{"formula": "intermetallic Ta3Ga2", "sg": "P4/mbm", "xc": "PBEsol with spin–orbit coupling", "unscreened plasma frequency [eV]": 3.6, "Fermi velocity v_F (rms) [×10⁶ m/s]": 0.50, "N(E_F) for both spins [per eV per atom]": 0.32, "electron-phonon interaction constant λ_el-ph": 0.20, "transport EPC parameter": 0.21, "phonon energy at 50% of the integrated transport EPC strength λ_tr [meV]": 14}
{"formula": "NbMo5", "sg": "Cmmm", "xc": "r²SCAN", "unscreened plasma frequency [eV]": 7.5, "Fermi velocity v_F (rms) [×10⁶ m/s]": 0.84, "logarithmic moment ω_ln of the Eliashberg function [meV]": 23, "λ-weighted rms phonon frequency √⟨ω²⟩ [meV]": 25, "λ⟨ω²⟩ [meV²]": 190, "λ-weighted median phonon energy [meV]": 24}
{"formula": "HfCu2P2 (hafnium copper phosphide)", "sg": "P-3m1", "xc": "PBEsol with spin–orbit coupling", "ω_p (E ∥ a) [eV]": 2.7, "Drude plasma energy ħω_p in the c direction [eV]": 3.2}
{"formula": "Zr4GaN2 (zirconium gallium nitride)", "sg": "Cmcm", "xc": "r²SCAN", "ω_p (E ∥ a) [eV]": 4.6, "plasma frequency along the b axis [eV]": 2.3, "Drude plasma energy ħω_p in the c direction [eV]": 2.3}
{"formula": "WNiP2 (tungsten nickel phosphide)", "sg": "P63/mmc", "xc": "r²SCAN", "ω_p (E ∥ a) [eV]": 3.4, "Drude plasma energy ħω_p in the c direction [eV]": 3.6}
{"formula": "MoSi2-type Zr2Pd", "sg": "I4/mmm", "xc": "r²SCAN", "ω_p (E ∥ a) [eV]": 4.7, "Drude plasma energy ħω_p in the c direction [eV]": 4.3}
{"formula": "intermetallic Y2Cu2In", "sg": "P4/mbm", "xc": "r²SCAN", "unscreened plasma frequency [eV]": 4.0, "Fermi velocity v_F (rms) [×10⁶ m/s]": 0.39, "N(E_F) for both spins [per eV per atom]": 0.85, "electron-phonon interaction constant λ_el-ph": 0.55, "transport EPC parameter": 0.60, "phonon energy at 50% of the integrated transport EPC strength λ_tr [meV]": 12}
{"formula": "W2N", "sg": "P63/mmc", "xc": "r²SCAN", "unscreened plasma frequency [eV]": 5.6, "Fermi velocity v_F (rms) [×10⁶ m/s]": 0.52, "N(E_F) for both spins [per eV per atom]": 0.54, "electron-phonon interaction constant λ_el-ph": 0.60, "transport EPC parameter": 0.64, "phonon energy at 50% of the integrated transport EPC strength λ_tr [meV]": 19}
{"formula": "Hf5Ge3 (hafnium germanide)", "sg": "P63/mcm", "xc": "r²SCAN", "ω_p (E ∥ a) [eV]": 2.6, "Drude plasma energy ħω_p in the c direction [eV]": 3.9}
{"formula": "MnP-type RhGe", "xc": "r²SCAN", "unscreened plasma frequency [eV]": 4.2, "Fermi velocity v_F (rms) [×10⁶ m/s]": 0.47, "logarithmic moment ω_ln of the Eliashberg function [meV]": 11, "λ-weighted rms phonon frequency √⟨ω²⟩ [meV]": 16, "λ⟨ω²⟩ [meV²]": 150, "λ-weighted median phonon energy [meV]": 10}
{"formula": "Cu3FeS4 (copper iron sulfide)", "sg": "I-42m", "xc": "PBEsol", "majority-spin plasma energy [eV]": 3.0, "majority-spin density of states at the Fermi level [per eV per atom]": 0.31, "λ (majority spin)": 0.63, "λ_tr (majority spin)": 0.64, "minority-spin plasma energy [eV]": 1.0, "N(E_F) for minority spin [per eV per atom]": 0.13}
{"formula": "ScGe2 (scandium germanide)", "sg": "Cmcm", "xc": "r²SCAN", "unscreened plasma frequency [eV]": 5.6, "Fermi velocity v_F (rms) [×10⁶ m/s]": 0.77, "N(E_F) for both spins [per eV per atom]": 0.37, "electron-phonon interaction constant λ_el-ph": 0.50, "transport EPC parameter": 0.53, "phonon energy at 50% of the integrated transport EPC strength λ_tr [meV]": 17}
{"formula": "intermetallic HfPdPtAu", "sg": "I-4m2", "xc": "r²SCAN", "unscreened plasma frequency [eV]": 4.8, "Fermi velocity v_F (rms) [×10⁶ m/s]": 0.72, "N(E_F) for both spins [per eV per atom]": 0.28, "electron-phonon interaction constant λ_el-ph": 0.16, "transport EPC parameter": 0.17, "phonon energy at 50% of the integrated transport EPC strength λ_tr [meV]": 14}
{"formula": "Zr3P (zirconium phosphide)", "sg": "P42/n", "xc": "PBEsol", "unscreened plasma frequency [eV]": 1.7, "Fermi velocity v_F (rms) [×10⁶ m/s]": 0.16, "logarithmic moment ω_ln of the Eliashberg function [meV]": 18, "λ-weighted rms phonon frequency √⟨ω²⟩ [meV]": 21, "λ⟨ω²⟩ [meV²]": 200, "λ-weighted median phonon energy [meV]": 18}
{"formula": "Ti2V3C4", "sg": "C2/m", "xc": "r²SCAN", "unscreened plasma frequency [eV]": 3.0, "Fermi velocity v_F (rms) [×10⁶ m/s]": 0.29, "N(E_F) for both spins [per eV per atom]": 0.44, "electron-phonon interaction constant λ_el-ph": 0.41, "transport EPC parameter": 0.43, "phonon energy at 50% of the integrated transport EPC strength λ_tr [meV]": 34}
{"formula": "intermetallic LaZn4", "sg": "Cmcm", "xc": "r²SCAN", "ω_p (E ∥ a) [eV]": 3.6, "plasma frequency along the b axis [eV]": 3.6, "Drude plasma energy ħω_p in the c direction [eV]": 4.3}
{"formula": "Nb3Ru5B2 (niobium ruthenium boride)", "sg": "P4/mbm", "xc": "r²SCAN", "ω_p (E ∥ a) [eV]": 1.3, "Drude plasma energy ħω_p in the c direction [eV]": 4.4}
{"formula": "AlTi3N2 MAX phase", "xc": "r²SCAN", "unscreened plasma frequency [eV]": 2.7, "Fermi velocity v_F (rms) [×10⁶ m/s]": 0.26, "N(E_F) for both spins [per eV per atom]": 0.48, "electron-phonon interaction constant λ_el-ph": 0.52, "transport EPC parameter": 0.52, "phonon energy at 50% of the integrated transport EPC strength λ_tr [meV]": 35}
{"formula": "Mg4Ir7As6 (magnesium iridium arsenide)", "sg": "Im-3m", "xc": "r²SCAN", "unscreened plasma frequency [eV]": 2.7, "Fermi velocity v_F (rms) [×10⁶ m/s]": 0.35, "N(E_F) for both spins [per eV per atom]": 0.35, "electron-phonon interaction constant λ_el-ph": 0.63, "transport EPC parameter": 0.65, "phonon energy at 50% of the integrated transport EPC strength λ_tr [meV]": 13}
{"formula": "Sc5Sb4Te", "sg": "I4/m", "xc": "PBEsol with spin–orbit coupling", "ω_p (E ∥ a) [eV]": 3.3, "Drude plasma energy ħω_p in the c direction [eV]": 3.4}
{"formula": "intermetallic Nb4AuIn", "sg": "Cmmm", "xc": "r²SCAN", "ω_p (E ∥ a) [eV]": 5.8, "plasma frequency along the b axis [eV]": 3.9, "Drude plasma energy ħω_p in the c direction [eV]": 5.3}
{"formula": "BiPtTe", "sg": "P213", "xc": "r²SCAN", "unscreened plasma frequency [eV]": 3.9, "Fermi velocity v_F (rms) [×10⁶ m/s]": 0.56, "N(E_F) for both spins [per eV per atom]": 0.46, "electron-phonon interaction constant λ_el-ph": 0.44, "transport EPC parameter": 0.44, "phonon energy at 50% of the integrated transport EPC strength λ_tr [meV]": 8.5}
{"formula": "Nb3B3C", "sg": "Cmcm", "xc": "r²SCAN", "unscreened plasma frequency [eV]": 4.1, "Fermi velocity v_F (rms) [×10⁶ m/s]": 0.55, "logarithmic moment ω_ln of the Eliashberg function [meV]": 26, "λ-weighted rms phonon frequency √⟨ω²⟩ [meV]": 40, "λ⟨ω²⟩ [meV²]": 840, "λ-weighted median phonon energy [meV]": 24}
{"formula": "Co2MnGe (cobalt manganese germanide)", "sg": "Fm-3m", "xc": "PBEsol", "majority-spin plasma energy [eV]": 4.6, "majority-spin density of states at the Fermi level [per eV per atom]": 0.31, "λ (majority spin)": 0.21, "λ_tr (majority spin)": 0.21}
{"formula": "Ti15Si9C", "sg": "P63mc", "xc": "PBEsol", "ω_p (E ∥ a) [eV]": 1.8, "Drude plasma energy ħω_p in the c direction [eV]": 2.7}
{"formula": "rock-salt ScBi", "sg": "Fm-3m", "xc": "r²SCAN", "unscreened plasma frequency [eV]": 2.5, "Fermi velocity v_F (rms) [×10⁶ m/s]": 0.65, "logarithmic moment ω_ln of the Eliashberg function [meV]": 15, "λ-weighted rms phonon frequency √⟨ω²⟩ [meV]": 19, "λ⟨ω²⟩ [meV²]": 35, "λ-weighted median phonon energy [meV]": 22}
{"formula": "Sr2PdPt3Al4", "sg": "P-4m2", "xc": "r²SCAN", "unscreened plasma frequency [eV]": 4.6, "Fermi velocity v_F (rms) [×10⁶ m/s]": 0.58, "N(E_F) for both spins [per eV per atom]": 0.46, "electron-phonon interaction constant λ_el-ph": 0.44, "transport EPC parameter": 0.43, "phonon energy at 50% of the integrated transport EPC strength λ_tr [meV]": 9.7}
{"formula": "intermetallic W3Mo", "sg": "P4/mmm", "xc": "r²SCAN", "unscreened plasma frequency [eV]": 7.5, "Fermi velocity v_F (rms) [×10⁶ m/s]": 0.90, "logarithmic moment ω_ln of the Eliashberg function [meV]": 20, "λ-weighted rms phonon frequency √⟨ω²⟩ [meV]": 22, "λ⟨ω²⟩ [meV²]": 140, "λ-weighted median phonon energy [meV]": 21}
{"formula": "CrB-type NiB", "xc": "r²SCAN", "unscreened plasma frequency [eV]": 5.1, "Fermi velocity v_F (rms) [×10⁶ m/s]": 0.55, "N(E_F) for both spins [per eV per atom]": 0.26, "electron-phonon interaction constant λ_el-ph": 0.23, "transport EPC parameter": 0.27, "phonon energy at 50% of the integrated transport EPC strength λ_tr [meV]": 27}
{"formula": "ScPd6Sb", "sg": "P4/mmm", "xc": "r²SCAN", "ω_p (E ∥ a) [eV]": 3.4, "Drude plasma energy ħω_p in the c direction [eV]": 2.9}